formula & space group & system & method & remark & result \\
\hline
Ru2UGd & P4/mmm & - & r2SCAN & - & imaginary part of the interband dielectric function at 0.5 eV 97; imaginary part of the interband dielectric function at 0.75 eV 62; imaginary part of the interband dielectric function at 1 eV 45; imaginary part of the interband dielectric function at 1.25 eV 31; imaginary part of the interband dielectric function at 1.5 eV 28; imaginary part of the interband dielectric function at 2 eV 25 \\
Ir2La3Si2 & Cmcm & - & r2SCAN & - & C44 39.5 GPa; C55 48.1 GPa; C66 31.7 GPa \\
In2Zr3Te6 & C2/m & - & r2SCAN+rVV10 & - & optical absorption per unit volume of a small spherical particle in water between 400 and 700 nm 13 μm²/μm³; optical absorption per unit volume of a small spherical particle in water between 700 and 1350 nm 5.2 μm²/μm³ \\
Y3RhZn2 & Cmmm & - & r2SCAN & - & superconducting gap Δ 0.028 meV; London penetration length 68 nm; superconducting coherence length 2300 nm; electronic heat capacity coefficient renormalised by electron-phonon coupling 11 mJ/(K² mol of formula units); DOS at E_F summed over both spin channels 0.54 per eV per atom; ħΩ_p 3.4 eV \\
Cs2LiNbSe4 & Fddd & - & r2SCAN+rVV10 & - & m_e* 1.20 mₑ \\
amorphous Ti0.6Si0.4O2 on Si & - & - & r2SCAN with hybrid band edges & a learned potential made the glass; this method failed its lab check & conduction-edge offset (insulator relative to the semiconductor) 0.97 eV; valence-edge offset (barrier for holes) 4.032 eV \\
AsTeBr & R3m & - & HSE06+D3 & - & calculated band gap 1.47 eV \\
Rb2LiLaH6 & Fm-3m & - & r2SCAN+U ΔSCF, scaled to measurement & - & estimated E_abs (Ce³⁺, lowest 4f→5d) 2.09 eV \\
Zn8MgSc3 & P3m1 & - & r2SCAN & - & R(450 nm) 52 %; R(550 nm) 61 %; R(633 nm) 65 %; R(650 nm) 65 % \\
SbI3/WS2 heterobilayer & - & - & r2SCAN+rVV10 with HSE06 band edges & this method failed a lab check: barrier for holes & valence band lineup (bottom layer measured from the top layer) 0.604 eV \\
PbPdNd2 & Pmn2_1 & - & r2SCAN & - & heat of formation -0.77 eV atom⁻¹ \\
CoTi3Hf3Te2 & P-62m & - & r2SCAN & - & width of the hyperbolic region 0.07 eV; average interband ε₂ between 800 and 2500 nm 37 \\
Li2O & Fm-3m & - & r2SCAN & - & one-dimensional √⟨u²⟩ for Li at 0 K 7.5 pm; one-dimensional √⟨u²⟩ for Li at 300 K 9.3 pm; one-dimensional √⟨u²⟩ for O at 0 K 5.4 pm; one-dimensional √⟨u²⟩ for O at 300 K 7.2 pm \\
ordered Y3SbTe0.5Se1.5 & C2/m & - & HSE06 & - & calculated band gap with SOC 0.00 eV \\
ZnTbPO & P4/nmm & - & a thermal average over PBEsol's bands (fitted to HSE06's) & - & electron conductivity mass m*_c from the HSE06 band structure 0.431 mₑ \\
MoPaBiO6 & P-31c & - & r2SCAN & - & mean Bader charge on bismuth atoms 2.03 e; mean Bader charge on protactinium atoms 2.91 e; mean Bader charge on molybdenum atoms 2.30 e; mean Bader charge on oxygen atoms -1.21 e \\
CuRhLa2Ge2 & P-6m2 & - & r2SCAN & metallic, and in good metals electrons carry most of the heat & bulk modulus divided by modulus of rigidity 3.40; longitudinal speed of sound 4.17 km s⁻¹; shear wave velocity 1.91 km s⁻¹; average speed of sound 2.16 km s⁻¹; Debye temperature θ_D 228 K; κ_L,min 0.56 W/(m·K) \\
Sr3SiO5 & P4/ncc & mobile electrons & HSE06+SOC & - & S (600 K, doping 1e+18 cm⁻³) -469 μV K⁻¹; S (600 K, doping 1e+19 cm⁻³) -274 μV K⁻¹; S (600 K, doping 1e+20 cm⁻³) -112 μV K⁻¹ \\
VTi4O8 & P1 & - & r2SCAN+U & - & mass density 4.12 g/cm3; energy relative to the most stable decomposition products 152 meV per atom \\
ScYO3 & Ibca & Mg incorporated on the Y sublattice, Wyckoff 8e, fractional coordinates (0, 0.25, 0.04), defect formation energy minimized over allowed chemical potentials & r2SCAN with HSE06 band edges & further charges may be stable & ΔH_f (E_F = E_VBM + E_g/2) 0.21 eV \\
C26H38Ge2N4 & P-1 & - & r2SCAN+rVV10 & - & average atomic basin volume of nitrogen from Bader analysis 12.8 Å³; average atomic basin volume of hydrogen from Bader analysis 6.9 Å³; average atomic basin volume of germanium from Bader analysis 26.7 Å³; average atomic basin volume of carbon from Bader analysis 9.1 Å³ \\
Ni4MgSc5 & P4/mmm & - & r2SCAN & - & B_0 85 GPa \\
CuPt4Mn3 & Pmmm & - & r2SCAN & - & log-log slope of magnetic moment versus volume 0.40; bulk modulus 188 GPa \\
Ga3PAsSb & Cm & - & r2SCAN & - & lowest ω_opt(Γ) (< 0 if imaginary) 46.65 1/cm \\